Calculated properties

compound & symmetry & functional & result \\
\hline
ordered Ta1.5Nb0.5Cr & P4/mmm, no. 123 & GGA-PBEsol & minimum optical phonon frequency ω_min at the Γ point (imaginary modes negative) 54.10 1/cm \\
ordered In0.5Ga0.5Sn & P4/mmm, no. 123 & r2SCAN meta-GGA & R(450 nm) 86 %; R(550 nm) 86 %; R(633 nm) 86 %; R(650 nm) 86 % \\